DFT results

[PET-OMAD-S (machine-learned potential)] hexagonal GeSiC₂ (P6₃mc): volume of the conventional unit cell = 88.85 Å³, number of formula units Z = 2
[r²SCAN0] monoclinic AlKSi₃O₈ (Cm): cell volume = 233.5 Å³, number of atoms in the cell = 26
[MACE-MPA-0 (machine-learned potential)] orthorhombic ordered In₀.₅Ga₀.₅Sb (Pmn2₁): unit cell volume = 262.4 Å³, number of atoms in the cell = 8, volume per atom = 32.80 Å³
[PET-OMAD-S (machine-learned potential)] trigonal SnNa₂STe₂ (P3m1): conventional cell volume = 160.8 Å³, number of atoms in the cell = 6
[r2SCAN meta-GGA] Sc6Al2CN (Fm-3m): cell volume V = 705.6 Å³, number of formula units Z = 4
[EAM (force field)] cubic Cu₄PtTi (F-43m): unit cell volume (24 atoms) = 306.1 Å³
[DFT (PBEsol)] orthorhombic Cu₄NbTi (Amm2): unit cell volume (12 atoms) = 159.5 Å³
[r²SCAN+rVV10] orthorhombic Nb₂Zn₂Te₅ (Fdd2): conventional cell volume = 3800 Å³, number of formula units Z = 16
[r²SCAN+rVV10] orthorhombic InScBa₂Te₅ (Cmc2₁): unit cell volume = 1266 Å³, number of formula units Z = 4
[r²SCAN+U] tetragonal Cu₄Ge₉O₂₀ (I4₁/a): unit cell volume (Z = 4) = 1555 Å³
[r²SCAN+D3(BJ)] rhombohedral Bi₂S₃ (R-3m): unit cell volume (hexagonal axes) = 391.6 Å³, number of formula units Z = 3
[PET-OMat-S (machine-learned potential)] tetragonal NiIr₂O₆ (P4₂/mnm): conventional cell volume (Z = 2) = 193.8 Å³, volume per atom = 10.77 Å³
[WC] InGa3N2As2 (Pm): unit-cell volume = 144.7 Å³, number of formula units Z = 1
[r2SCAN meta-GGA] Sm2Fe4Co13 (R3m): cell volume V (hexagonal axes, 57 atoms) = 744.4 Å³
[PET-OMat-S+D3(BJ) (machine-learned potential)] CsRb3Ni2Bi4 (Amm2): unit cell volume = 693.6 Å³, number of atoms in the cell = 20, volume per atom = 34.68 Å³
[r²SCAN+rVV10] orthorhombic Bi₂O₂S (Pnnm): conventional cell volume = 176.0 Å³, number of atoms in the cell = 10
[r²SCAN+SOC] tetragonal Au₂Nb₃ (I4/mmm): conventional cell volume = 176.3 Å³, number of formula units Z = 2, volume per atom = 17.63 Å³
[r2SCAN meta-GGA] cubic Mn₂₃C₆ (Fm-3m): conventional cell volume = 1209 Å³, number of atoms in the cell = 116
[r²SCANh] monoclinic Na₂Ge₃P₃ (C2/m): cell volume (32 atoms) = 772.5 Å³
[PET-OMat-S (machine-learned potential)] orthorhombic ordered Hf₀.₇₅Ti₀.₂₅N (Pmm2): unit-cell volume (8 atoms) = 89.74 Å³, volume per atom = 11.22 Å³
[DFT (PBEsol)] Mg4Cd4S4TeSe3 (I4/mmm): conventional cell volume = 666.7 Å³, number of atoms in the cell = 32, volume per atom = 20.83 Å³
[r2SCAN meta-GGA] hexagonal AlZnAu₆ (P-6m2): unit cell volume = 133.4 Å³, number of atoms in the cell = 8
[r2SCAN meta-GGA] tetragonal ordered In₀.₅Al₀.₅Bi (I-42d): cell volume V = 563.5 Å³, number of atoms in the cell = 16
[r2SCAN meta-GGA] orthorhombic FeSi₃ (Cmmm): conventional cell volume (Z = 2) = 106.4 Å³, volume per atom = 13.30 Å³